- BiIn4Te3 [Pm-3m]: r2SCAN+rVV10 total magnetic moment 0.00 μB/formula unit
- Sc4Ge2C [I4/mmm]: r2SCAN total magnetic moment 0.00 μB/formula unit